[r2SCAN shifted to the HSE06 gap] CsIn3F10 in Pmma, no. 51: lowest photon energy with direct absorption coefficient α_dir ≥ 1 μm⁻¹ = 6.41 eV, theoretical E_onset − Eg = 0.34 eV, lowest photon energy with direct absorption coefficient α_dir ≥ 10 μm⁻¹ = 7.39 eV, linear absorption coefficient (direct transitions, 589 nm) = 0.00 per μm, ideal PCE at 0.5 μm absorber thickness (direct transitions only) = 0.0 %
[r2SCAN+SOC] RbRaF6 in Pm-3, no. 200, under uniaxial strain of +2% in the [001] direction, other dimensions fixed: theoretical energy gap = 0.0 eV
[DFT-r2SCAN] Ti6C4Bi in Cmcm, no. 63: unscreened free-electron (Drude) plasma energy = 2.60 eV, lowest principal unscreened plasma frequency = 2.04 eV, lowest-energy plasmon = 20.30 eV, fraction of incident sunlight absorbed by an opaque specimen = 49 %, fraction of daylight transmitted by a 10-nm-thick film = 26 %, hyperbolic window width = 0.00 eV
[DFT-r2SCAN] V4AuSiC2 in P-6m2, no. 187: V 3d orbital occupancy per atom = 3.9, barycentre of the filled part of the V 3d band referenced to the Fermi energy = -2.81 eV, Au 5d orbital occupancy per atom = 9.6, barycentre of the filled part of the Au 5d band referenced to the Fermi energy = -5.07 eV, Si 3p orbital occupancy per atom = 2.9, barycentre of the filled part of the Si 3p band referenced to the Fermi energy = -4.09 eV
[r2SCAN with spin–orbit coupling] Cu2MgRh4S8 in R-3m, no. 166, hole-type charge carriers (remark: The undoped crystal's own electrons and holes change the coefficient by 10 μV/K or more up to 10¹⁸ per cm³ at 300 K, up to 10²⁰ at 600 K and up to 10²¹ at 900 K, and the second set's often at heavier doping and lower temperature too. Those values, of which some even have their sign reversed, hang on the gap, and on giving electrons and holes the same relaxation time. r2SCAN usually makes a gap too narrow. HSE06 gives these bands a gap of 0.98 eV): Seebeck coefficient α for a doping density of 1e+18/cm³ at 600 K = -204 μV K⁻¹, Seebeck coefficient α for a doping density of 1e+19/cm³ at 600 K = -111 μV K⁻¹, Seebeck coefficient α for a doping density of 1e+20/cm³ at 600 K = 310 μV K⁻¹, Seebeck coefficient α for a doping density of 1e+21/cm³ at 600 K = 178 μV K⁻¹
[DFT-r2SCAN] AgUVO6 in P21/c, no. 14: stiffness matrix element C46 = -5.5 GPa
[DFT-r2SCAN] Sr3SnGe3 in Cmcm, no. 63: ρλ figure of merit along the worst transport axis = 66.7 ×10⁻¹⁶ Ω m²
[DFT-r2SCAN] Fe6CN in R-3, no. 148: Fe 3d orbital occupancy per atom = 6.6, barycentre of the filled part of the Fe 3d band referenced to the Fermi energy = -2.99 eV, C 2p orbital occupancy per atom = 3.5, barycentre of the filled part of the C 2p band referenced to the Fermi energy = -5.93 eV, N 2p orbital occupancy per atom = 4.3, barycentre of the filled part of the N 2p band referenced to the Fermi energy = -6.97 eV
[r2SCAN+rVV10] OsP2(010)/Ga4GeO8(20-1) stack: work of separation (WoS) = 0.64 J/m², minimum distance across the interface d_min = 1.72 Å, interfacial dipole = -0.22 eV
[DFT-r2SCAN] BaNiZrS3 in Cmcm, no. 63: Im ε_inter at ħω = 0.5 eV = 4.3, Im ε_inter at ħω = 0.75 eV = 5.2, Im ε_inter at ħω = 1 eV = 5.0, Im ε_inter at ħω = 1.25 eV = 5.0, Im ε_inter at ħω = 1.5 eV = 7.5, Im ε_inter at ħω = 2 eV = 11
[DFT-PBEsol] La4Ti3O12 in R-3, no. 148, +3.6% [11-20]/[1-100] shear strain: conduction-band effective mass = 1.46 m_e
[DFT-r2SCAN] Ni2Pd4As3 in Amm2, no. 38: modulus of rigidity (G) = 22.2 GPa, Young's modulus (Y) = 63.7 GPa, Poisson ratio (ν) = 0.43, calculated density = 9.82 g/cm^3, bulk modulus under hydrostatic loading = 155 GPa, universal anisotropy index A^U = 2.1